Calculated properties

At the DFT-r2SCAN level, Te substituting for S (site 1 of 4) in monoclinic CoLi2GeS4 (Pc) (1 in every 16 substituted) shows a substitution energy of 1.24 eV.
At the r²SCAN with HSE06 band edges level, Cl substituting for O in LiNbO3-type TiMgO3 (R3c) (under the most favorable growth conditions for the defect) (remark: further charges may be stable) shows a defect formation energy at mid-gap of 0.94 eV.
At the r²SCAN+rVV10+SOC level, monoclinic Sb6S4Te5 (Cm) (remark: doubtful: the gap is so narrow that the bands may be inverted) shows a direction-averaged hole mass mh (harmonic mean) of 0.216 m0.
According to DFT-HSE06, O substituting for As in cubic Al3InAs4 (P-43m) has a (+1/−1) level relative to the valence band maximum of 1.12 eV and a (+1/−1) level's depth below the conduction band minimum of 1.06 eV.
At the DFT-r2SCAN level, orthorhombic EuSrSi (Pnma) shows a calculated band gap of 0.09 eV.
According to DFT-r2SCAN, tetragonal Ga4AuAg3Ca2 (P-4m2) has a bulk modulus of 70 GPa.
According to DFT-r2SCAN, orthorhombic Al4ZnSr3 (Pmmn) has a reflectance at a wavelength of 450 nm of 53 %, a reflectance at a wavelength of 550 nm of 55 %, a reflectance at a wavelength of 633 nm of 54 % and a reflectance at a wavelength of 650 nm of 54 %.
According to r²SCAN + spin-orbit coupling, hole carriers in monoclinic NbBr4 (C2/m) (remark: The undoped crystal's own electrons and holes change the coefficient by 10 μV/K or more up to 10¹⁸ per cm³ at 600 K and up to 10¹⁹ at 900 K, and the second set's often at heavier doping and lower temperature too. Those values, of which some even have their sign reversed, hang on the gap, and on giving electrons and holes the same relaxation time. r2SCAN usually makes a gap too narrow. HSE06 gives these bands a gap of 1.75 eV; The holes are so heavy that they may hop rather than move in bands, which the calculation assumes) has a maximum S²σ/τ at 300 K of 4.3 ×10¹⁰ W/(m K² s), a maximum S²σ/τ at 600 K of 2.6 ×10¹⁰ W/(m K² s) and a maximum S²σ/τ at 900 K of 2.8 ×10¹⁰ W/(m K² s).
According to DFT-r2SCAN, monoclinic Cu2Pd3Ti4 (C2/m) has a DOS at the Fermi level of 0.65 per eV per atom.
According to r²SCAN+rVV10 with HSE06 band edges, O substituting for Bi in monoclinic BiZnSr2P (P2_1/m) has a number of unpaired spins in charge state +1 of 0.00, a number of unpaired spins in charge state -1 of 0.00 and a number of unpaired spins in charge state -2 of 1.
According to DFT-r2SCAN, cubic AgPt4Y (F-43m) has an elastic stiffness C11 of 267 GPa, an elastic stiffness C12 of 144 GPa and an elastic stiffness C44 of 91.7 GPa.
At the DFT-r2SCAN level, cubic HfRhBa2O6 (Fm-3m) shows an absolute local spin moment on Rh including SOC of 0.48 μ_B and a total spin moment (SOC included) of 0.98 μB per formula unit.
At the DFT-r2SCAN level, orthorhombic InAuPtRh (Pmmm) shows an elastic stiffness C11 of 232 GPa, an elastic stiffness C12 of 175 GPa, an elastic stiffness C13 of 161 GPa, an elastic stiffness C22 of 241 GPa, an elastic stiffness C23 of 148 GPa and an elastic stiffness C33 of 242 GPa.
According to r²SCAN+U, Ba2CoRuO6 (C2/m) has an average vibrational frequency of the barium atoms of 100 cm-1, an average vibrational frequency of the cobalt atoms of 278 cm-1, an average vibrational frequency of the ruthenium atoms of 265 cm-1 and an average vibrational frequency of the oxygen atoms of 405 cm-1.
According to r²SCAN+rVV10, rhombohedral Lu7Cs2CCl18 (R-3) has a net magnetization of 0.04 μB per atom.
At the DFT (LDA) level, Te substituting for Nb in 2H-NbSe2 (1 in every 8 substituted) (remark: doubtful: it includes the strain energy of another functional's geometry) shows a substitution energy of 3.92 eV.
According to DFT-r2SCAN, monoclinic BiYO4 (C2/c) (300 K) has a lattice thermal conductivity κL of an individual 100 nm crystallite along the a axis of 3.5 W/(m·K), a lattice thermal conductivity κL of an individual 100 nm crystallite along the b axis of 2.3 W/(m·K) and a κL ∥ c (within one 100 nm grain) of 3.4 W/(m·K).
According to r²SCAN+U, rhombohedral PuLi2NaCl6 (R3) has a mean atomic volume of 23.7 Å3/atom.
According to DFT-r2SCAN, orthorhombic V6Si5 (Ibam) has an electron occupation of the 3d subshell per vanadium atom of 4.1, a barycentre of the filled part of the V 3d band referenced to the Fermi energy of -2.08 eV, an electron occupation of the 3p subshell per silicon atom of 3.0 and a barycentre of the filled part of the Si 3p band referenced to the Fermi energy of -4.02 eV.
At the DFT-r2SCAN level, cubic Sc6MgS8 (Fm-3m) (remark: metallic, and in good metals electrons carry most of the heat) shows a bulk/shear modulus ratio of 1.48, a longitudinal elastic wave velocity (vl) of 7.38 km s⁻¹, a vt of 4.40 km s⁻¹, a Debye velocity of 4.87 km s⁻¹, a θ_Debye of 546 K and a minimum lattice contribution to the thermal conductivity of 1.3 W/(m·K).
At the DFT-r2SCAN level, HfPt2Ag (I4/mmm) shows a quadrupole asymmetry parameter for hafnium of 0.00, an Ag-site Vzz of -7.54 ×10²¹ V/m² and a quadrupole asymmetry parameter for silver of 0.00.
At the HSE06 with r²SCAN's spin-orbit shift level, MoS2 on WSi2N4 shows a calculated energy gap of WSi2N4 of 2.73 eV and a calculated energy gap of MoS2 of 2.07 eV.
At the r²SCAN+U level, Rb2V4O9 (P42/m) shows a formation energy per atom of -2.47 eV per atom.
At the MACE-MPA-0 (machine-learned potential) level, trigonal Co8MoW2Ti (P3m1) shows a formation energy per atom of -0.06 eV per atom.
According to r²SCAN shifted to the HSE06 gap, orthorhombic Ba2Sb2O7 (Imma) has a direct optical absorption onset E_onset at 1 μm⁻¹ of 3.68 eV, a calculated absorption threshold measured from the band-gap energy of 0.82 eV, a direct optical absorption onset E_onset at 10 μm⁻¹ of 4.60 eV, a direct absorption coefficient at 589 nm of 0.00 per μm and a photovoltaic efficiency limit of a 0.5 μm film from direct optical transitions of 0.6 %.
According to r²SCAN0+SOC, NaAu3ZrSe2S2 (Cmm2) (on the lattice of NaAg3ZrSe2S2) has a calculated Eg^dir of 1.873 eV and a median photon energy of the optical transitions of 5.858 eV.
According to r²SCAN+rVV10, Fm-3m Cu(110) on Cmc21 Sr2Nb2O7(010) has a minimum atom–atom distance between film and substrate of 1.99 angstrom and a potential step due to the interface dipole of 0.775 eV.
At the DFT-r2SCAN level, C49 TiSi2 (Cmcm) shows a mean Bader atomic volume of titanium of 9.8 Å3 and a mean Bader atomic volume of silicon of 16.4 Å3.
At the r²SCAN+SOC level, tetragonal Bi2NiRuTi2 (I-42d) ((001) plane strained biaxially by -0.8%) shows a direction-averaged hole mass mh (harmonic mean) of 0.731 m0, an E_strain of 1.687 meV/atom and an average of the two in-plane principal stresses (tension taken as positive) of -1.766 GPa.
At the DFT-r2SCAN level, L12 Rh3Hf shows a bulk modulus of 240 GPa.
At the DFT-r2SCAN level, hexagonal RuCr3Nb2 (P6_3/mmc) shows a DOS at the Fermi level of 0.98 per eV per atom.
According to DFT-r2SCAN, rhombohedral Ti3CrCu2S8 (R-3m) has a net magnetization of 0.05 μB per atom.